r2SCAN+rVV10 gives Al2Si (P-3m1) a cell volume V (Z = 1) of 55.43 Å³. MEAM (force field) predicts that CoFe (C2/c) has a cell volume V (8 atoms) of 92.45 Å³ and a volume per atom of 11.56 Å³. r2SCAN meta-GGA predicts that Cl1 H1 O1 Sr1 (P6₃mc) has a unit cell volume of 148.5 Å³, a number of atoms in the cell of 8 and a volume per atom of 18.56 Å³. PET-OMat-S (machine-learned potential) gives CaFeOTe (P21/m) a unit cell volume (8 atoms) of 170.4 Å³ and a volume per atom of 21.31 Å³. DFT (PBEsol) predicts that Ca2 H2 Li1 Na1 O8 Si2 (P1) has a unit-cell volume of 178.9 Å³ and a number of formula units Z of 1. SevenNet-0 (machine-learned potential) predicts that body-centered cubic Nb has a cell volume V (2 atoms) of 36.58 Å³. r2SCAN+rVV10 predicts that Br3 O1 Ta1 (C2/m) has a unit-cell volume of 516.2 Å³ and a number of formula units Z of 4. PET-OMat-S (machine-learned potential) gives C1 Si1 (P6̄m2) a unit cell volume of 18.29 Å³ and a number of formula units Z of 1.